According to r2SCAN meta-GGA, Sc2Mn3Ni (space group P63/mmc, No. 194) has a shear modulus of 59.4 GPa, a Young's modulus of 143 GPa, a Poisson ratio of 0.20, a density of 5.47 g/cm³, a hydrostatic bulk modulus of 79.3 GPa and a universal anisotropy index of 0.07.
At the r2SCAN meta-GGA level, LiRuAlSi (space group F-43m, No. 216) shows a shear modulus of 40 GPa and a Young's modulus of 110 GPa.
At the r2SCAN meta-GGA level, AgPdF4 (space group C2/m) shows a shear modulus of 12.3 GPa, a Young's modulus of 34.7 GPa, a Poisson ratio of 0.42, a density of 5.45 g/cm³, a hydrostatic bulk modulus of 63.9 GPa and a universal anisotropy index of 13.
According to r2SCAN meta-GGA, HgPo (space group Fm-3m) has a shear modulus of 15 GPa and a Young's modulus of 41 GPa.
According to r2SCAN meta-GGA, Mo2GaC MAX phase (space group P63/mmc) has a shear modulus of 101 GPa and a Young's modulus of 261 GPa.
At the r2SCAN meta-GGA level, Sr2In2Al (space group C2/m, No. 12) shows a shear modulus of 24.3 GPa, a Young's modulus of 59.9 GPa, a Poisson ratio of 0.23, a density of 4.65 g/cm³, a hydrostatic bulk modulus of 36.9 GPa and a universal anisotropy index of 0.34.
At the r2SCAN meta-GGA level, Ge(PO4)F (space group Pnma) shows a shear modulus of 67.6 GPa, a Young's modulus of 165 GPa, a Poisson ratio of 0.22, a density of 4.04 g/cm³, a hydrostatic bulk modulus of 85.6 GPa and a universal anisotropy index of 1.4.
At the r2SCAN meta-GGA level, ScHf4Zr3N8 (space group R-3m) shows a shear modulus of 166 GPa, a Young's modulus of 411 GPa, a Poisson ratio of 0.24, a density of 10.1 g/cm³, a hydrostatic bulk modulus of 264 GPa and a universal anisotropy index of 0.29.
At the r2SCAN meta-GGA level, Co3Ni8 (space group C2/m, No. 12) shows a shear modulus of 102 GPa and a Young's modulus of 265 GPa.
According to r2SCAN meta-GGA, KAg2As2 (space group I4/mmm, No. 139) has a shear modulus of 24 GPa and a Young's modulus of 64 GPa.
At the r2SCAN meta-GGA level, CaYZnIn (space group P4mm, No. 99) shows a shear modulus of 30.8 GPa, a Young's modulus of 76.2 GPa, a Poisson ratio of 0.24, a density of 5.06 g/cm³, a hydrostatic bulk modulus of 48.4 GPa and a universal anisotropy index of 1.0.
At the r2SCAN meta-GGA level, MgGa2GeSb4 (space group I-4, No. 82) shows a shear modulus of 26 GPa and a Young's modulus of 65 GPa.
At the r2SCAN+U level, Zn2V3O8 (space group P63mc) shows a shear modulus of 57.9 GPa, a Young's modulus of 155 GPa, a Poisson ratio of 0.34, a density of 4.99 g/cm³, a hydrostatic bulk modulus of 160 GPa and a universal anisotropy index of 1.2.
At the DFT (PBEsol) level, HfZrFe4Si2 (space group P4/mmm) shows a shear modulus of 119 GPa and a Young's modulus of 304 GPa.
At the r2SCAN+rVV10 level, ZnSnO2 (space group Cmc21, No. 36) shows a shear modulus of 24 GPa and a Young's modulus of 62 GPa.
At the r2SCAN meta-GGA level, Y6ZnIn (space group I4/mmm, No. 139) shows a shear modulus of 31.8 GPa, a Young's modulus of 78.7 GPa, a Poisson ratio of 0.24, a density of 5.10 g/cm³, a hydrostatic bulk modulus of 49.9 GPa and a universal anisotropy index of 1.1.
At the r2SCAN meta-GGA level, Y6SnAs3S2 (space group C2/m, No. 12) shows a shear modulus of 50.5 GPa, a Young's modulus of 125 GPa, a Poisson ratio of 0.23, a density of 5.31 g/cm³, a hydrostatic bulk modulus of 78.0 GPa and a universal anisotropy index of 0.68.
According to r2SCAN meta-GGA, Ba3Nb2O5S2 (space group I4/mmm, No. 139) has a shear modulus of 59.1 GPa, a Young's modulus of 148 GPa, a Poisson ratio of 0.26, a density of 5.86 g/cm³, a hydrostatic bulk modulus of 95.9 GPa and a universal anisotropy index of 0.98.
At the r2SCAN+rVV10 level, NaAcS2 (space group I41/amd, No. 141) shows a shear modulus of 25 GPa and a Young's modulus of 64 GPa.
According to r2SCAN meta-GGA, ordered Hf0.5Zr1.5C (space group P-3m1, No. 164) has a shear modulus of 54 GPa and a Young's modulus of 142 GPa.
According to r2SCAN meta-GGA, spinel zinc indate has a shear modulus of 64 GPa and a Young's modulus of 170 GPa.
At the r2SCAN meta-GGA level, Sc3Ni2Pd (space group P4/mmm, No. 123) shows a shear modulus of 47.1 GPa, a Young's modulus of 125 GPa, a Poisson ratio of 0.32, a density of 6.08 g/cm³, a hydrostatic bulk modulus of 118 GPa and a universal anisotropy index of 0.02.
At the r2SCAN+rVV10 level, NaPtAlO4 (space group Imma, No. 74) shows a shear modulus of 61 GPa and a Young's modulus of 162 GPa.
At the r2SCAN meta-GGA level, LaCuZr2N4 (space group Cmcm, No. 63) shows a shear modulus of 116 GPa, a Young's modulus of 290 GPa, a Poisson ratio of 0.26, a density of 7.09 g/cm³, a hydrostatic bulk modulus of 197 GPa and a universal anisotropy index of 0.20.